Within r2SCAN meta-GGA, ScTa4C5 (R-3m, #166) is found to have an energy above hull (E_hull) of 34 meV atom⁻¹, a cohesive energy of the solid of 8.15 eV per atom, a DOS(EF) of 0.26 per eV per atom, a γ_band of 6.2 mJ/(mol K²), a theoretical density of 12.14 g/cm³ and a ΔEf with SOC of -0.753 eV per atom.
V2MoPd (P4/mmm) was studied in r2SCAN meta-GGA, where its energy above hull (E_hull) equals 75 meV atom⁻¹, its cohesive energy of the solid equals 4.89 eV per atom, its DOS(EF) equals 0.96 per eV per atom, its γ_band equals 9.04 mJ/(mol K²) and its theoretical density equals 8.77 g/cm³.
Within r2SCAN meta-GGA, V12Pt3Si (Pmmm, #47) is found to have an energy above hull (E_hull) of 0.0 meV atom⁻¹, a cohesive energy of the solid of 5.36 eV per atom, a DOS(EF) of 1.14 per eV per atom, a γ_band of 43.0 mJ/(mol K²), a theoretical density of 9.43 g/cm³ and a ΔEf with SOC of -0.509 eV per atom.
Within r2SCAN meta-GGA, TiCu4ZnAl2 (I41/amd) is found to have an energy above hull (E_hull) of 65 meV atom⁻¹, a cohesive energy of the solid of 3.83 eV per atom, a DOS(EF) of 0.19 per eV per atom, a γ_band of 3.52 mJ/(mol K²) and a theoretical density of 6.66 g/cm³.
Within r2SCAN meta-GGA, La8Mg2Ag (C2/m) is found to have an energy above hull (E_hull) of 50 meV atom⁻¹, a cohesive energy of the solid of 3.49 eV per atom, a DOS(EF) of 1.14 per eV per atom, a γ_band of 29.6 mJ/(mol K²) and a theoretical density of 5.69 g/cm³.
Within r2SCAN meta-GGA, NbNi14Zn (P4/mmm, #123) is found to have an energy above hull (E_hull) of 53 meV atom⁻¹, a cohesive energy of the solid of 4.63 eV per atom, a DOS(EF) of 0.99 per eV per atom, a γ_band of 37.4 mJ/(mol K²) and a theoretical density of 9.21 g/cm³.
Within r2SCAN+U, CoIrO4 (Cmmm) is found to have an energy above hull (E_hull) of 15 meV atom⁻¹, a DOS(EF) of 0.25 per eV per atom, a γ_band of 3.60 mJ/(mol K²), a theoretical density of 8.37 g/cm³ and a ΔEf with SOC of -1.061 eV per atom.
SrNi2Al (R-3m, #166) was studied in r2SCAN meta-GGA, where its energy above hull (E_hull) equals 61 meV atom⁻¹, its cohesive energy of the solid equals 4.00 eV per atom, its DOS(EF) equals 0.55 per eV per atom, its γ_band equals 5.20 mJ/(mol K²) and its theoretical density equals 4.89 g/cm³.
MnZnAl2 (I-4m2, #119) was studied in r2SCAN meta-GGA, where its energy above hull (E_hull) equals 0.0 meV atom⁻¹, its cohesive energy of the solid equals 3.19 eV per atom, its DOS(EF) equals 0.27 per eV per atom, its γ_band equals 2.56 mJ/(mol K²) and its theoretical density equals 5.16 g/cm³.
Y5Si3 (P63/mcm) was studied in r2SCAN meta-GGA, where its energy above hull (E_hull) equals 0.0 meV atom⁻¹, its cohesive energy of the solid equals 5.11 eV per atom, its DOS(EF) equals 0.51 per eV per atom, its γ_band equals 9.60 mJ/(mol K²) and its theoretical density equals 4.43 g/cm³. Experimentally, it has a Sommerfeld coefficient of 22.16 mJ/(mol K²) (low-temperature specific heat) and a density of 4.46 g/cm³ (Mn5Si3 type).
Within r2SCAN meta-GGA, Y6IrSe3S2 (C2/m, #12) is found to have an energy above hull (E_hull) of 18 meV atom⁻¹, a cohesive energy of the solid of 5.71 eV per atom, a DOS(EF) of 0.40 per eV per atom, a γ_band of 11.3 mJ/(mol K²), a theoretical density of 6.09 g/cm³ and a ΔEf with SOC of -1.933 eV per atom.
Within r2SCAN+rVV10, K3Po2S (P-62m, #189) is found to have an energy above hull (E_hull) of 49 meV atom⁻¹, a cohesive energy of the solid of 2.71 eV per atom, a DOS(EF) of 0.42 per eV per atom, a γ_band of 5.88 mJ/(mol K²), a theoretical density of 3.98 g/cm³ and a ΔEf with SOC of -0.879 eV per atom.